KWO3 (space group Pm-3m) was studied in r2SCAN+rVV10, where its unit-cell volume (Z = 1) equals 59.95 Å³.
VSe2N3Cl2 (space group P-1) was studied in PET-OMat-S+D3(BJ) (machine-learned potential), where its unit-cell volume (16 atoms) equals 304.4 Å³.
TiGa (space group I4_1/amd) was studied in PBEsol, where its unit-cell volume (16 atoms) equals 255.9 Å³ and its volume per atom equals 15.99 Å³.
La5Au (space group P4/mmm) was studied in PBEsol, where its unit-cell volume equals 186.4 Å³, its number of atoms in the cell equals 6 and its volume per atom equals 31.06 Å³.